Calculated properties

Ge2HfO8Sn (Cmm2, #35) was studied in DFT-PBEsol, where its energy of formation equals -2.12 eV/atom.

Within r²SCAN+rVV10, BaF12Os2 (P-1, #2) is found to have an energy of formation of -2.52 eV/atom.

Ni7Ta (I4/mmm, #139) was studied in AM05 (remark: doubtful: it includes the strain energy of another functional's geometry), where its energy of formation equals -0.18 eV/atom.

Within DFT (r2SCAN), In4PdPt2 (R-3m, #166) is found to have an energy of formation of -0.53 eV/atom.

Fe21O23 (P1, #1) was studied in r²SCAN+U, where its energy of formation equals -1.47 eV/atom.

Within r²SCAN+U, F5MoTl2 (C2/c, #15) is found to have an energy of formation of -2.40 eV/atom.

Sn5S4Se (I4/mmm) was studied in DFT (LDA) (remark: doubtful: it includes the strain energy of another functional's geometry), where its energy of formation equals -0.51 eV/atom.

Ca2GaGe2Rh6Sn (P-6m2, #187) was studied in OFR2 (remark: doubtful: it includes the strain energy of another functional's geometry), where its energy of formation equals -0.62 eV/atom.

Within r²SCAN+rVV10, Ba3Bi4Sn4 (Immm, #71) is found to have an energy of formation of -0.56 eV/atom.

C3H6Cl4CuN2O (P21/c, #14) was studied in r²SCAN+rVV10, where its energy of formation equals -0.50 eV/atom.

GeIrNi14 (Amm2, #38) was studied in DFT (r2SCAN), where its energy of formation equals -0.02 eV/atom.

calcite lutetium orthoborate (R-3c, #167) was studied in DFT (r2SCAN), where its energy of formation equals -3.32 eV/atom.

Br4In3K (P2/c, #13) was studied in r²SCAN+rVV10, where its energy of formation equals -1.01 eV/atom.

Bi2Eu4O (I4/mmm, #139) was studied in r²SCAN+rVV10, where its energy of formation equals -1.72 eV/atom.

Ag3As2Na2Rb (R-3m, #166) was studied in r²SCAN+rVV10, where its energy of formation equals -0.38 eV/atom.

Within DFT (r2SCAN), Fe4Co4Ni5 (I4/m) is found to have an energy of formation of -0.07 eV/atom.

Au2K2S4Sn (P-1, #2) was studied in optB88-vdW, where its energy of formation equals -0.76 eV/atom.

Within r²SCAN+rVV10, AgBiO4Ru (P4/nmm, #129) is found to have an energy of formation of -0.87 eV/atom.

Within hybrid DFT (HSE06), Mg4Au3Sn (R-3m) (remark: doubtful: it includes the strain energy of another functional's geometry) is found to have an energy of formation of -0.44 eV/atom.

MnSc2 (I4/mmm, #139) was studied in DFT (r2SCAN), where its energy of formation equals -0.02 eV/atom.

Within DFT (r2SCAN), Mg3Ir2Ga7 (C2/c) is found to have an energy of formation of -0.40 eV/atom.

PtPdAgGa (P4mm) was studied in r²SCAN+D3(BJ)+SOC, where its energy of formation equals -0.44 eV/atom.

Within r²SCAN+rVV10, Ag4S5SeTe2 (Amm2, #38) is found to have an energy of formation of 0.00 eV/atom.

Within PET-OMat-S (machine-learned potential), ordered ZnSe0.25Te0.75 (P3m1, #156) is found to have an energy of formation of -0.51 eV/atom.

Within MACE-MPA-0 (machine-learned potential), HfN2TiW4 (P21/m, #11) (superlattice with 2/2 periodicity) is found to have an energy of formation of -0.76 eV/atom.

Al3AsSeS2 (Cm) was studied in r²SCAN+rVV10, where its energy of formation equals -0.43 eV/atom.

C2H8N2O3Pt (P212121, #19) was studied in r²SCAN+rVV10, where its energy of formation equals -0.57 eV/atom.

Within DFT (r2SCAN), a substitutionally disordered alloy of CuIn0.5B0.5S2 (I-42d, #122) is found to have an energy of formation of -0.47 eV/atom.

BaAs3 (C2/m) was studied in MS0 (remark: doubtful: it includes the strain energy of another functional's geometry), where its energy of formation equals -0.73 eV/atom.

Within PET-OMat-S (machine-learned potential), As3Be2GePSn (P1, #1) is found to have an energy of formation of -0.19 eV/atom.

Within r²SCAN+rVV10, AgNbCl6 (C2/m) is found to have an energy of formation of -1.32 eV/atom.

Ir2NpSi2 (P4/nmm, #129) was studied in DFT (r2SCAN), where its energy of formation equals -1.03 eV/atom.